- CaLaGe3 (space group Fmmm), wavelength: 555, thickness: 200: PBEsol, from the optical spectrum plasma energy of the free electrons 2.08 eV
- Ca3YSe3I (space group Pm-3m): r2SCAN+rVV10, from the optical spectrum plasma energy of the free electrons 4.57 eV
- LuFeC2 (space group Amm2): r2SCAN, from the optical spectrum plasma energy of the free electrons 3.38 eV
- Sc5Pt2Sb (space group I4/mcm): r2SCAN, from the optical spectrum plasma energy of the free electrons 1.80 eV
- WRe8C (space group Pmn21), wavelength: 633, thickness: 10: r2SCAN, from the optical spectrum plasma energy of the free electrons 4.62 eV
- Sr2PtAs2 (space group C2/m): r2SCAN, from the optical spectrum plasma energy of the free electrons 2.59 eV